{"formula": "monoclinic MoK2Br5Cl", "sg": "No. 5", "xc": "r²SCAN+U+rVV10 shifted to the HSE06 gap", "theoretical excess of the optical onset over the energy gap [eV]": 0.12, "E_onset (direct absorption, α = 10/μm) [eV]": 3.81, "direct absorption coefficient at 589 nm [per μm]": 7.0, "ideal solar cell efficiency η (thickness L = 0.5 μm, direct absorption) [%]": 29.0}
{"formula": "orthorhombic VAg5S4F2", "sg": "No. 38", "xc": "r²SCAN+SOC", "remark": "The undoped crystal's own electrons and holes change the coefficient by 10 μV/K or more up to 10¹⁹ per cm³ at 600 K and up to 10²⁰ at 900 K, and the second set's often at heavier doping and lower temperature too. Those values hang on the gap, and on giving electrons and holes the same relaxation time. r2SCAN usually makes a gap too narrow. HSE06 gives these bands a gap of 1.10 eV", "Seebeck coefficient at zero doping and 300 K with 1/τ(E) ∝ DOS(E) [μV K⁻¹]": -554, "Seebeck coefficient at zero doping and 600 K with 1/τ(E) ∝ DOS(E) [μV K⁻¹]": -287, "Seebeck coefficient at zero doping and 900 K with 1/τ(E) ∝ DOS(E) [μV K⁻¹]": -191}